At the r2SCAN level, ε-Cu<sub>3</sub>Sn in Cmcm, #63 shows a vibrational Helmholtz free energy at 50 K of 24 meV atom⁻¹, a vibrational Helmholtz free energy at 100 K of 19 meV atom⁻¹, a vibrational Helmholtz free energy at 200 K of -4 meV atom⁻¹, a vibrational Helmholtz free energy at 298 K of -39 meV atom⁻¹, a vibrational Helmholtz free energy at 600 K of -188 meV atom⁻¹ and a vibrational Helmholtz free energy at 1000 K of -447 meV atom⁻¹.
According to r²SCAN+U, monoclinic Ba<sub>8</sub>O<sub>22</sub>V<sub>7</sub> in C2/m, #12 has a vibrational Helmholtz free energy at 50 K of 58 meV atom⁻¹, a vibrational Helmholtz free energy at 100 K of 56 meV atom⁻¹, a vibrational Helmholtz free energy at 200 K of 42 meV atom⁻¹, a vibrational Helmholtz free energy at 298 K of 21 meV atom⁻¹, a vibrational Helmholtz free energy at 600 K of -82 meV atom⁻¹ and a vibrational Helmholtz free energy at 1000 K of -274 meV atom⁻¹.
At the r²SCAN+U level, maricite-type AgMnO<sub>4</sub>V shows a vibrational Helmholtz free energy at 50 K of 60 meV atom⁻¹, a vibrational Helmholtz free energy at 100 K of 57 meV atom⁻¹, a vibrational Helmholtz free energy at 200 K of 44 meV atom⁻¹, a vibrational Helmholtz free energy at 298 K of 22 meV atom⁻¹, a vibrational Helmholtz free energy at 600 K of -81 meV atom⁻¹ and a vibrational Helmholtz free energy at 1000 K of -274 meV atom⁻¹.
At the r2SCAN level, monoclinic HfO<sub>6</sub>Se<sub>2</sub> in P2<sub>1</sub>/c, #14 shows a vibrational Helmholtz free energy at 50 K of 67 meV atom⁻¹, a vibrational Helmholtz free energy at 100 K of 64 meV atom⁻¹, a vibrational Helmholtz free energy at 200 K of 51 meV atom⁻¹, a vibrational Helmholtz free energy at 298 K of 31 meV atom⁻¹, a vibrational Helmholtz free energy at 600 K of -68 meV atom⁻¹ and a vibrational Helmholtz free energy at 1000 K of -253 meV atom⁻¹.
At the r2SCAN level, DyGe2Ru2 in I4/mmm, no. 139 shows a vibrational Helmholtz free energy at 50 K of 32 meV atom⁻¹, a vibrational Helmholtz free energy at 100 K of 28 meV atom⁻¹, a vibrational Helmholtz free energy at 200 K of 9 meV atom⁻¹, a vibrational Helmholtz free energy at 298 K of -21 meV atom⁻¹, a vibrational Helmholtz free energy at 600 K of -155 meV atom⁻¹ and a vibrational Helmholtz free energy at 1000 K of -391 meV atom⁻¹.
According to r2SCAN, monoclinic AgAs<sub>3</sub>Ge<sub>2</sub> in Cc, #9 has a vibrational Helmholtz free energy at 50 K of 29 meV atom⁻¹, a vibrational Helmholtz free energy at 100 K of 24 meV atom⁻¹, a vibrational Helmholtz free energy at 200 K of 2 meV atom⁻¹, a vibrational Helmholtz free energy at 298 K of -31 meV atom⁻¹, a vibrational Helmholtz free energy at 600 K of -174 meV atom⁻¹ and a vibrational Helmholtz free energy at 1000 K of -423 meV atom⁻¹.
According to r2SCAN, hexagonal As<sub>4</sub>MgRh<sub>6</sub> in P-6m2, #187 has a vibrational Helmholtz free energy at 50 K of 30 meV atom⁻¹, a vibrational Helmholtz free energy at 100 K of 26 meV atom⁻¹, a vibrational Helmholtz free energy at 200 K of 8 meV atom⁻¹, a vibrational Helmholtz free energy at 298 K of -22 meV atom⁻¹, a vibrational Helmholtz free energy at 600 K of -156 meV atom⁻¹ and a vibrational Helmholtz free energy at 1000 K of -394 meV atom⁻¹.
At the r2SCAN level, YAg3Ti4O12 in Im-3 shows a vibrational Helmholtz free energy at 50 K of 56 meV atom⁻¹, a vibrational Helmholtz free energy at 100 K of 54 meV atom⁻¹, a vibrational Helmholtz free energy at 200 K of 43 meV atom⁻¹, a vibrational Helmholtz free energy at 298 K of 23 meV atom⁻¹, a vibrational Helmholtz free energy at 600 K of -75 meV atom⁻¹ and a vibrational Helmholtz free energy at 1000 K of -262 meV atom⁻¹.